First-principles data

When Ge on Zr's site next to N on O's site in monoclinic ZrO2 in P21/c is calculated with DFT-r2SCAN, the relative energy of the most stable configuration found at 3.88 Å separation (q = -1, closest pair set to zero) is 0.33 eV, the relative energy of the most stable configuration found at 4.05 Å separation (q = -1, closest pair set to zero) is 0.47 eV, the relative energy of the most stable configuration found at 4.27 Å separation (q = -1, closest pair set to zero) is 0.30 eV, the relative energy of the most stable configuration found at 4.4 Å separation (q = -1, closest pair set to zero) is 0.36 eV, the relative energy of the most stable configuration found at 4.47 Å separation (q = -1, closest pair set to zero) is 0.46 eV and the relative energy of the most stable configuration found at 4.52 Å separation (q = -1, closest pair set to zero) is 0.28 eV.

We ran DFT-r2SCAN on TiNi6Al in P4/mmm and found that its energy width ΔE of the hyperbolic window is 0.00 eV and its average interband dielectric loss factor ε″ over the 800–2500 nm band is 44.

We ran DFT-PBEsol on Nb2MoRu4Cu in #123 and found that its bulk elastic modulus is 263 GPa.

When YMgZr in #59 is calculated with DFT-r2SCAN, the occupation n_4d per Y atom is 2.4, the band center ε_4d − EF of occupied Y states is -1.28 eV, the occupation n_4d per Zr atom is 3.1 and the band center ε_4d − EF of occupied Zr states is -1.18 eV.

We ran r2SCAN+rVV10 on RuFeP4 in #10 (+2% isotropic strain within the (001) plane) (remark: doubtful) and found that its directional harmonic mean hole mass ⟨1/mh*⟩⁻¹ is 0.706 m0.

We ran HSE06+SOC on holes in MgTe in #160 and found that its highest power factor normalised by the relaxation time at 300 K is 7.2 ×10¹⁰ W/(m K² s), its highest power factor normalised by the relaxation time at 600 K is 18 ×10¹⁰ W/(m K² s) and its highest power factor normalised by the relaxation time at 900 K is 30 ×10¹⁰ W/(m K² s).

We ran DFT-r2SCAN on Ca3Ni4Sn2 in #12 and found that its C44 is 47.9 GPa, its C55 is 22.3 GPa, its C66 is 25.4 GPa, its C15 is -5.7 GPa, its C25 is 10.1 GPa and its C35 is 13.9 GPa.

When Pd2PtCu2Au2 in #12 is calculated with DFT-r2SCAN, the cell volume per atom is 14.8 Å³/atom.

When Y2CO in #166 is calculated with DFT-r2SCAN, the shear modulus of elasticity is 99.2 GPa, the Young's modulus is 240 GPa, the Poisson's ratio σ is 0.21, the density is 5.57 g cm⁻³, the bulk modulus (K) is 138 GPa and the Ranganathan–Ostoja-Starzewski anisotropy index is 0.06.

We ran DFT-r2SCAN on Pd4Cu3Ga in #139 and found that its CIELAB lightness L* is 82, its CIE 1976 a* coordinate is 1, its yellowness (b*) is 7 and its chroma (C*ab) is 7.

When the (110) BaPdS2 surface in #63 (top layer Ba, then S, from the bulk band edges) is calculated with DFT-HSE06, the conduction band minimum below the vacuum level is 2.90 eV.

When CdBeS2 in I-42d is calculated with DFT-r2SCAN, the electric field gradient Vzz at Cd is 6.40 ×10²¹ V/m², the quadrupole asymmetry parameter for cadmium is 0.00, the electric field gradient Vzz at Be is -0.042 ×10²¹ V/m², the quadrupole asymmetry parameter for beryllium is 0.00, the abs(CQ) for Be is 0.054 MHz and the highest pure quadrupole resonance frequency of beryllium is 0.027 MHz.

When interstitial Li in triclinic WO3 in P-1 is calculated with r2SCAN with HSE06 band edges, the (+1/0) CTL above the VBM is 2.96 eV and the (+1/0) CTL below the CBM is 0.01 eV.

When Sc4Ni2In3Si in P-62m is calculated with DFT-r2SCAN, the formation energy from the elements is -0.55 eV/atom.

When ThCu2 in #191 is calculated with DFT-r2SCAN, the energy below which phonons contribute half of the electrical resistivity at 77 K is 9.9 meV.

We ran DFT-r2SCAN on CoSbS3 in #62 (calculated at 300 K) and found that its median mean free path of heat-carrying phonons is 13 nm, its v_median of heat-carrying phonons is 2.3 km s⁻¹ and its median heat-carrier lifetime is 6.2 ps.